crystal; space group; theory; remark; ΔH_mix relative to HfRuI6 (P-31m) and HfRuBr6 (P-31m) [meV/atom]
HfRuI4Br2; C2/m; r²SCAN+D3(BJ); doubtful: the cell and its end members may not have kept one structure; 0.471